Calculated properties

InCu₂BSe₄ (I4̄) was studied in PBEsol, where its conventional cell volume equals 322.1 Å³ and its number of atoms in the cell equals 16.
wurtzite-stannite HgCu₂GeS₄ (Pmn2₁) was studied in HSE06, where its cell volume (16 atoms) equals 322.7 Å³ and its volume per atom equals 20.17 Å³.
Within PBEsol, In2Ga3P2As3 (Imm2) is found to have a volume of the unit cell (20 atoms) of 474.0 Å³.
VTaTi₂S₈ (Cmm2) was studied in PBEsol, where its unit-cell volume (Z = 2) equals 448.4 Å³ and its volume per atom equals 18.68 Å³.